Simulation summary

r2SCAN+rVV10 run on monoclinic Hg2OsCl8 [C2/m, no. 12] finished: magnitude of the Os spin magnetic moment with spin-orbit coupling = 1.06 μB
r2SCAN+U run on rhombohedral UNpCl6 [R-3, no. 148] finished: magnitude of the U spin magnetic moment with spin-orbit coupling = 2.62 μB, magnitude of the Np spin magnetic moment with spin-orbit coupling = 3.57 μB, total spin moment M_spin with spin–orbit coupling (SOC) = 6.78 μB per formula unit
r2SCAN+U run on monoclinic RbLiPuCl5 [C2/c, no. 15] finished: magnitude of the Pu spin magnetic moment with spin-orbit coupling = 4.56 μB, total spin moment M_spin with spin–orbit coupling (SOC) = 4.86 μB per formula unit
r2SCAN run on Ta2Ni3Ga [P63/mmc] finished: magnitude of the Ta spin magnetic moment with spin-orbit coupling = 0.45 μB, magnitude of the Ni spin magnetic moment with spin-orbit coupling = 0.45 μB, total spin moment M_spin with spin–orbit coupling (SOC) = 2.50 μB per formula unit
r2SCAN run on LaNpO2Te [Cmcm] finished: magnitude of the Np spin magnetic moment with spin-orbit coupling = 3.17 μB, total spin moment M_spin with spin–orbit coupling (SOC) = 3.88 μB per formula unit
r2SCAN+rVV10 run on tetragonal RbMnBi [P4/nmm, no. 129] finished: magnitude of the Mn spin magnetic moment with spin-orbit coupling = 4.37 μB
r2SCAN+U+rVV10 run on RbPbFeBr5 [C2/c] finished: magnitude of the Fe spin magnetic moment with spin-orbit coupling = 3.56 μB
r2SCAN+U+rVV10 run on monoclinic TlTiVCl6 [C2/c, no. 15] finished: magnitude of the Ti spin magnetic moment with spin-orbit coupling = 0.86 μB, magnitude of the V spin magnetic moment with spin-orbit coupling = 2.47 μB
r2SCAN+rVV10 run on hexagonal PaHBr2 [P63/mmc, no. 194] finished: magnitude of the Pa spin magnetic moment with spin-orbit coupling = 1.09 μB, total spin moment M_spin with spin–orbit coupling (SOC) = 1.94 μB per formula unit
r2SCAN run on Ni5Pt [Amm2] finished: magnitude of the Ni spin magnetic moment with spin-orbit coupling = 0.85 μB, magnitude of the Pt spin magnetic moment with spin-orbit coupling = 0.36 μB, total spin moment M_spin with spin–orbit coupling (SOC) = 4.23 μB per formula unit
r2SCAN+U run on monoclinic EuFe4Cm3O12 [Pm, no. 6] finished: magnitude of the Eu spin magnetic moment with spin-orbit coupling = 5.99 μB, magnitude of the Fe spin magnetic moment with spin-orbit coupling = 3.92 μB, abs(m_s) on Cm (SOC) = 6.17 μB, total spin moment M_spin with spin–orbit coupling (SOC) = 12.83 μB per formula unit
r2SCAN run on tetragonal NaPuW2O8 [I-4, no. 82] finished: magnitude of the Pu spin magnetic moment with spin-orbit coupling = 4.30 μB, total spin moment M_spin with spin–orbit coupling (SOC) = 4.87 μB per formula unit
r2SCAN run on tetragonal URhGa5 [P4/mmm, no. 123] finished: magnitude of the U spin magnetic moment with spin-orbit coupling = 2.07 μB
r2SCAN run on LaCo4Sb12 [Im-3] finished: magnitude of the La spin magnetic moment with spin-orbit coupling = 0.19 μB, magnitude of the Co spin magnetic moment with spin-orbit coupling = 0.72 μB, total spin moment M_spin with spin–orbit coupling (SOC) = 2.94 μB per formula unit
r2SCAN run on orthorhombic Mn6Rh5Pt [Cmmm, no. 65] finished: magnitude of the Mn spin magnetic moment with spin-orbit coupling = 3.91 μB, magnitude of the Pt spin magnetic moment with spin-orbit coupling = 0.42 μB
r2SCAN+U run on rhombohedral PuCm6O12 [R-3, no. 148] finished: magnitude of the Pu spin magnetic moment with spin-orbit coupling = 2.78 μB, abs(m_s) on Cm (SOC) = 6.03 μB, total spin moment M_spin with spin–orbit coupling (SOC) = 42.81 μB per formula unit